Computed values

compound & symmetry & method & result \\
\hline
GaPdYLa & Amm2, orthorhombic & r²SCAN & unit cell volume 201.2 Å³; number of formula units Z 2; volume per atom 25.15 Å³ \\
Nb2CrCsO7 & Pmc2_1, orthorhombic & PBE+U & unit cell volume 324.3 Å³; number of atoms in the cell 22; volume per atom 14.74 Å³ \\
RuNiLaGe2 & I-4m2, tetragonal & PBEsol & unit cell volume (10 atoms) 176.0 Å³ \\
Mg & Fm-3m, cubic & r2SCAN+D4 & unit cell volume 89.99 Å³; number of atoms in the cell 4 \\
19H-SiC & - & PBEsol & unit cell volume 393.3 Å³; number of formula units Z 19 \\
L12 Ir3Zr & - & r²SCAN & unit cell volume (4 atoms) 61.88 Å³ \\
InGaSb2 & P3m1 & PBEsol & unit cell volume 126.2 Å³; number of formula units Z 1; volume per atom 31.55 Å³ \\
VLiSi2O6 pyroxene & - & PBEsol & unit cell volume (Z = 4) 412.0 Å³ \\
Cs2In7Sb & P-4m2 & r²SCAN & unit cell volume 332.3 Å³; number of atoms in the cell 10 \\
cubic SrSnO3 & Pm-3m & SevenNet-l3i5 (machine-learned potential) & unit cell volume (5 atoms) 69.50 Å³ \\
Ga6N2P3As & P3m1, trigonal & MACE-MPA-0 (machine-learned potential) & unit cell volume (12 atoms) 217.0 Å³ \\
AgSb2O6 & C2/m, monoclinic & r²SCAN & unit cell volume 231.1 Å³; number of atoms in the cell 18 \\